First-principles data

compound & space group & functional & average phonon frequency (HSE06) [cm^-1] & vibrational zero-point energy (ZPE) with the HSE06 hybrid functional [meV per atom] & HSE06 frequency of the lowest cell-doubling zone-boundary mode (imaginary modes shown as negative) [cm^-1] & maximum phonon frequency (HSE06) [cm^-1] & ⟨F⟩_O (HSE06) [N/m] & average O phonon frequency (HSE06) [cm^-1] \\
\hline
BiNbO₄ & Pnna, no. 52 & harmonic phonons in HSE06 (as a correction to r2SCAN's) & 337 & 62.6 & 28 & 908 & 204 & 414 \\